DFT results

Calculations on K2ReI6 [Fm-3m] with DFT (PBE) (remark: other calculations of this phase find no net moment) yield a total spin moment of 3.00 μB per formula unit.
With r2SCAN+U, we obtain for UCrO4 [Pbcn] a total spin moment of 4.00 μB per formula unit.
With r2SCAN meta-GGA, we obtain for Sc5Tc2O12 [C2/m] a total spin moment of 1.00 μB per formula unit.
Calculations on Ti6SiC4 [Cmcm] with r2SCAN meta-GGA yield a total spin moment of 0.00 μB per formula unit.
With DFT (PBEsol), we obtain for MnNi2O4 [Fd-3m] (remark: doubtful: two programs disagree under PBEsol) a total spin moment of 0.00 μB per formula unit.
Calculations on VNi2KSe4 [Pma2] with r2SCAN meta-GGA yield a total spin moment of 0.00 μB per formula unit.
With r2SCAN meta-GGA, we obtain for K2PbCoO4 [C2] a total spin moment of 0.00 μB per formula unit.
Calculations on ZrScF7 [P21] with r2SCAN+rVV10 yield a total spin moment of 0.00 μB per formula unit.
Calculations on MoRb2OBr5 [I4mm] with DD-PBE0 (remark: other calculations of this phase find no net moment) yield a total spin moment of 1.00 μB per formula unit.
Calculations on Rh2Nb3Li21Te4 [P4/nmm] with r2SCAN meta-GGA yield a total spin moment of 0.00 μB per formula unit.
With r2SCAN meta-GGA, we obtain for WMnLaO6 [Cc] (remark: another spin order may be lower) a total spin moment of 4.00 μB per formula unit.
Calculations on La3InO6 [Cmc21] with r2SCAN meta-GGA yield a total spin moment of 0.00 μB per formula unit.
With r2SCAN meta-GGA, we obtain for RbBF4 [I-42m] a total spin moment of 0.00 μB per formula unit.
Calculations on KSi6O2N7 [Cm] with HSE06 hybrid DFT yield a total spin moment of 0.00 μB per formula unit.
Calculations on MnFe6Co5 [Cmmm] with r2SCAN meta-GGA yield a total spin moment of 29.34 μB per formula unit.
Calculations on Pd4O3Cl2 [I-4m2] with r2SCAN+rVV10 yield a total spin moment of 0.00 μB per formula unit.